Computed values

[DFT (r2SCAN)] Heusler InPt2Sc: unit-cell volume (16 atoms) = 280.6 Å³
[DFT (r2SCAN)] CuGaO3SSr2 [P4/nmm, no. 129]: unit-cell volume (16 atoms) = 234.4 Å³
[DFT (PBE)] AuC2CoSe2 [Pc, no. 7]: unit-cell volume = 165.2 Å³, number of atoms in the cell = 12
[AM05] calcia: unit-cell volume (Z = 4) = 109.9 Å³, volume per atom = 13.73 Å³
[r²SCAN+rVV10] LiSe2Tl [I-42d, no. 122]: unit-cell volume (Z = 4) = 428.2 Å³, volume per atom = 26.76 Å³
[AFQMC] zinc-blende carborundum: unit-cell volume = 82.87 Å³, number of formula units Z = 4
[MACE-MPA-0 (machine-learned potential)] MgSSc3 [Cmmm, no. 65]: unit-cell volume (Z = 4) = 453.9 Å³
[r²SCAN+rVV10] S2Se2SnW [C2/m, no. 12]: unit-cell volume (12 atoms) = 277.6 Å³